Crystal	Space group	Method	Result
PdRh₃Co₆	Amm2	GGA-PBEsol	unit-cell volume 237.6 Å³; number of atoms in the cell 20
ScGa₃Al₂	P4̄m2	r²SCAN	unit-cell volume 107.8 Å³; number of atoms in the cell 6
Hf₆AlInP₂	Amm2	MACE-MPA-0 (machine-learned potential)	unit-cell volume (20 atoms) 402.7 Å³; volume per atom 20.13 Å³
La₂PdSi	Amm2	HSE	unit-cell volume 211.8 Å³; number of formula units Z 2
SnZn₂PSb	P4mm	LDA	unit-cell volume 115.5 Å³; number of formula units Z 1; volume per atom 23.10 Å³
ordered Ba₀.₅Ca₀.₅	Cmmm	LDA	unit-cell volume (4 atoms) 178.8 Å³
LuCuSi	P6̄m2	r²SCAN	unit-cell volume 51.93 Å³; number of formula units Z 1
Na₃NbTe₄	P4̄3m	GGA-PBE	unit-cell volume (8 atoms) 441.3 Å³; volume per atom 55.16 Å³